First-principles data

* LaYMn2Al6 (Fm-3m): PBEsol+DMFT Sommerfeld parameter γ 10.84 mJ/(mol K²)
* NbTe (niobium monotelluride) (No. 187): PBEsol+DMFT Sommerfeld parameter γ 4.188 mJ/(mol K²)
* Ba2CuO3 (Immm): PBEsol+DMFT Sommerfeld parameter γ 1.986 mJ/(mol K²)
* Ta₅Cr₂ (No. 166): PBEsol+DMFT Sommerfeld parameter γ 19.866 mJ/(mol K²)
* Nb₂WB₆ (No. 166): PBEsol+DMFT Sommerfeld parameter γ 9.009 mJ/(mol K²)
* Ti₂ZnPb (No. 123): PBEsol+DMFT Sommerfeld parameter γ 10.996 mJ/(mol K²)
* LiVPtZn (No. 216), constrained to the LiNbPtZn lattice: PBEsol+DMFT Sommerfeld parameter γ 0.536 mJ/(mol K²)
* NbB₂ (niobium diboride) (No. 194): PBEsol+DMFT Sommerfeld parameter γ 0.687 mJ/(mol K²); vs experimental value: NbB2 (P6/mmm): Sommerfeld coefficient 2.331 mJ/(mol K²)
* V2InN (P63/mmc): PBEsol+DMFT Sommerfeld parameter γ 9.240 mJ/(mol K²)
* Cu2CoS3 (Pmmn), +1% uniaxial strain along [001]: PBEsol+DMFT Sommerfeld parameter γ 7.194 mJ/(mol K²)
* WNi₄Al₃ (No. 139), under uniaxial strain of -1% in the [001] direction: PBEsol+DMFT Sommerfeld parameter γ 11.352 mJ/(mol K²)
* NiSi2 (Fm-3m), +2.25% shear strain between [110] and [001]: PBEsol+DMFT Sommerfeld parameter γ 2.106 mJ/(mol K²)
* Nb₆CN₅ (No. 155): PBEsol+DMFT Sommerfeld parameter γ 13.26 mJ/(mol K²)
* CoNi₇B₄ (No. 38): PBEsol+DMFT Sommerfeld parameter γ 27.40 mJ/(mol K²)
* NiAgGa₄ (No. 123), under uniaxial strain of -3% in the [001] direction: PBEsol+DMFT Sommerfeld parameter γ 4.932 mJ/(mol K²)
* V₄SiSe₈ (No. 216), (001) facet, 14.9 Å thick film: PBEsol+DMFT Sommerfeld parameter γ 87.37 mJ/(mol K²)